{"compound": "(111) YPd2Sn surface", "space_group": "Fm-3m", "method": "PBEsol", "surface energy σ [J m⁻²]": 1.35}
{"compound": "Cu2MnAl Heusler alloy", "space_group": "Fm-3m", "method": "rVV10", "spin moment of manganese [μB]": 3.29, "measured": "ordered moment 4 μB (Heusler, for Mn)"}